compound & symmetry & theory & result \\
\hline
Cu$_3$SrSi & Imma & DFT (r2SCAN) & formation energy relative to the convex hull 63 meV per atom; atomization energy per atom 3.82 eV per atom; DOS(E$_F$) 0.32 per eV per atom; band-structure Sommerfeld coefficient γ$_{band}$ 3.75 mJ/(mol K²); ρ$_{calc}$ 5.65 g cm⁻³ \\
BaMg & Imma & DFT (r2SCAN) & formation energy relative to the convex hull 46 meV per atom; atomization energy per atom 1.90 eV per atom; DOS(E$_F$) 1.04 per eV per atom; band-structure Sommerfeld coefficient γ$_{band}$ 4.90 mJ/(mol K²); ρ$_{calc}$ 3.27 g cm⁻³ \\
InAu$_4$Ag$_4$ & I4/mmm & DFT (r2SCAN) & formation energy relative to the convex hull 20 meV per atom; atomization energy per atom 3.16 eV per atom; DOS(E$_F$) 0.28 per eV per atom; band-structure Sommerfeld coefficient γ$_{band}$ 5.85 mJ/(mol K²); ρ$_{calc}$ 13.81 g cm⁻³; SOC-corrected formation energy -0.097 eV per atom \\
Pd14AgSb & P4/mmm & DFT (r2SCAN) & formation energy relative to the convex hull 4 meV per atom; atomization energy per atom 4.05 eV per atom; DOS(E$_F$) 1.17 per eV per atom; band-structure Sommerfeld coefficient γ$_{band}$ 44.3 mJ/(mol K²); ρ$_{calc}$ 11.65 g cm⁻³; SOC-corrected formation energy -0.125 eV per atom \\
Ti3MnPt12 & P4/mmm & DFT (r2SCAN) & formation energy relative to the convex hull 0.0 meV per atom; atomization energy per atom 6.18 eV per atom; DOS(E$_F$) 0.49 per eV per atom; band-structure Sommerfeld coefficient γ$_{band}$ 18.4 mJ/(mol K²); ρ$_{calc}$ 17.51 g cm⁻³; SOC-corrected formation energy -0.822 eV per atom \\
Zn$_2$BaF$_7$ & Cmmm & DFT (r2SCAN) & formation energy relative to the convex hull 80 meV per atom; atomization energy per atom 3.88 eV per atom; DOS(E$_F$) 0.38 per eV per atom; band-structure Sommerfeld coefficient γ$_{band}$ 9.0 mJ/(mol K²); ρ$_{calc}$ 5.07 g cm⁻³ \\
RhScPo & F-43m & DFT (r2SCAN) & formation energy relative to the convex hull 0.0 meV per atom; atomization energy per atom 4.82 eV per atom; DOS(E$_F$) 0.015 per eV per atom; band-structure Sommerfeld coefficient γ$_{band}$ 0.12 mJ/(mol K²); ρ$_{calc}$ 8.95 g cm⁻³; SOC-corrected formation energy -0.840 eV per atom \\
CaNiGa3 & Cmcm & DFT (r2SCAN) & formation energy relative to the convex hull 33 meV per atom; atomization energy per atom 3.55 eV per atom; DOS(E$_F$) 0.28 per eV per atom; band-structure Sommerfeld coefficient γ$_{band}$ 3.30 mJ/(mol K²); ρ$_{calc}$ 5.79 g cm⁻³ \\
MnRu$_2$Ge & P4/mmm & DFT (r2SCAN) & formation energy relative to the convex hull 49 meV per atom; atomization energy per atom 5.23 eV per atom; DOS(E$_F$) 0.38 per eV per atom; band-structure Sommerfeld coefficient γ$_{band}$ 3.64 mJ/(mol K²); ρ$_{calc}$ 10.27 g cm⁻³ \\
Ce$_{2}$PdGa$_{12}$ & P4/nbm & DFT (r2SCAN) & formation energy relative to the convex hull 3 meV per atom; atomization energy per atom 3.55 eV per atom; DOS(E$_F$) 0.31 per eV per atom; band-structure Sommerfeld coefficient γ$_{band}$ 10.8 mJ/(mol K²); ρ$_{calc}$ 7.05 g cm⁻³ \\
Zn$_2$Au$_2$Sr & I4/mmm & DFT (r2SCAN) & formation energy relative to the convex hull 0.0 meV per atom; atomization energy per atom 2.87 eV per atom; DOS(E$_F$) 0.40 per eV per atom; band-structure Sommerfeld coefficient γ$_{band}$ 4.65 mJ/(mol K²); ρ$_{calc}$ 9.53 g cm⁻³; SOC-corrected formation energy -0.572 eV per atom \\
Zr4CoAg & P4/mcc & DFT (r2SCAN) & formation energy relative to the convex hull 65 meV per atom; atomization energy per atom 5.15 eV per atom; DOS(E$_F$) 1.00 per eV per atom; band-structure Sommerfeld coefficient γ$_{band}$ 14.16 mJ/(mol K²); ρ$_{calc}$ 7.40 g cm⁻³ \\